Computed values

crystal  symmetry  case  method  result
Na2TlInBr4  P2/m  +1.5% uniaxial strain along [100]  hybrid DFT (HSE06)  theoretical band gap 3.31 eV
TiNb4Al  P21/m  -  DFT (r2SCAN)  colour parameter L* 81; a* (CIELAB colour) 3; yellowness (b*) 7; CIE 1976 a,b chroma 7
Tb4N2Se3  #12  V_Tb^0, 4i site at (0.44, 0, 0.15), Tb-rich conditions  DFT (r2SCAN)  defect formation energy without geometry optimisation 9.15 eV
In4GaAl3Te8I4Br4  #156  -  r2SCAN+rVV10  crystal density 4.74 g/cm³; formation energy with respect to competing phases 32 meV atom⁻¹; cohesive energy (E_coh) 3.01 eV atom⁻¹